Simulation summary

L12 Hf3Al by DFT-r2SCAN => wavelength of the reflectance dip 670 nm, reflectance R(λ_dip) 55 %
CeAs5 (P21/m), external pressure of 4.5 GPa by DFT-PBEsol => electronic density of states near the Fermi level (within about 0.4 eV) 1.544 states/eV per atom, largest single-site spin moment (m_max) 0.160 Bohr magnetons
Ge5TeSe4 (C2/m), electron transport by HSE06+SOC => peak relaxation-time-normalized power factor at 300 K with S at least 100 μV K⁻¹ in absolute value 17 ×10¹⁰ W/(m K² s)
CsLiHgS2 (Cmme), 300 K by r2SCAN+rVV10 => κL 1.2 W/(m K), isotopically pure lattice thermal conductivity 1.2 W/(m K), κL at 100 nm grain size 1.0 W/(m K), thermal diffusivity of the lattice 0.85 mm²/s, isochoric heat capacity per unit volume 1.42 MJ/(m³ K), heat-capacity-weighted anharmonic phonon linewidth as a percentage of frequency 3.5
AgCu3Mn4O12 (Im-3) by r2SCAN+U => partial DOS of Ag 4d states at EF per eV and Ag atom 2.09, partial DOS of Cu 3d states at EF per eV and Cu atom 0.17, partial DOS of Mn 3d states at EF per eV and Mn atom 0.14, partial DOS of O 2p states at EF per eV and O atom 0.48
(20-1)-oriented CdZnTeSe surface (Cc), outermost layer ZnTe, subsurface CdSe, from the bulk band edges by r2SCAN+rVV10 => conduction band minimum below the vacuum level 4.31 eV
LiNi(CO3)(SO4) (P21) by r2SCAN+U shifted to the HSE06 gap => computed onset–gap separation (E_onset − E_gap) 0.07 eV, lowest photon energy with direct absorption coefficient α_dir ≥ 10 μm⁻¹ 2.22 eV, α_direct at λ = 589 nm 0.00 per μm, ideal solar cell efficiency η (thickness L = 0.5 μm, direct absorption) 18.8 %
Nd2Zn5Sn (Cmcm) by DFT-r2SCAN => shear modulus 49.8 GPa, Young's modulus (Y) 123 GPa, Poisson's coefficient ν 0.23, crystallographic density Dx 7.41 g/cm^3, B 76.8 GPa, AU 0.21
Sr2Pd2ZnGa (Ibam) by DFT-r2SCAN => Pd NQCC (absolute value) 24.9 MHz, highest Pd NQR frequency 6.67 MHz, principal EFG component Vzz at the Zn site -0.45 ×10²¹ V/m², EFG asymmetry parameter η at the Zn site 0.08, Zn NQCC (absolute value) 1.33 MHz, highest Zn NQR frequency 0.398 MHz
Sr2CePtO6 (C2/m) by DFT-r2SCAN => energy above the ground-state hull 6 meV per atom, atomisation energy per atom 5.64 eV per atom, crystallographic density Dx 7.12 g/cm^3, spin-orbit-corrected formation energy per atom -2.620 eV per atom
BaSrScBiO6 (R3) by DFT-HSE06 (remark: doubtful) => mh* (harmonic average over directions) 2.293 m₀
CsCuF3 (P4/mbm), (100) surface, 9.7 Å film by EV93 (remark: doubtful) => WF 5.11 eV
Ni7PdSe8 (P-3m1) by PBEsol+DMFT => largest screened d-shell local moment in the paramagnetic phase 0.184 Bohr magnetons, maximum instantaneous local moment of a d shell 1.061 Bohr magnetons, quasiparticle mass renormalization 1.469
RuAsP (Pmn21) by DFT-r2SCAN => conduction-band Fröhlich electron–phonon coupling constant 0.334, polaronic binding energy of a conduction electron 13 meV, electron polaron mass 0.77 m₀, hole Fröhlich coupling constant 0.236, polaron binding energy for holes 9.5 meV, hole effective mass including the polaron correction 0.41 m₀
YbNiGa2 (Cmcm) by DFT-r2SCAN => Drude plasma energy ħΩ_p 4.05 eV, √⟨v_F²⟩ 3.51 ×10⁵ m/s, ρλ 11.2 ×10⁻¹⁶ Ω m², ħω_p,min 3.47 eV, maximum Drude plasma frequency 4.44 eV, resistivity × MFP along the best axis 9.34 ×10⁻¹⁶ Ω m²
CsCoRe2O8 (C2/m) by DFT-HSE06 => largest unsigned sphere-projected magnetic moment among cobalt sites 2.07 Bohr magnetons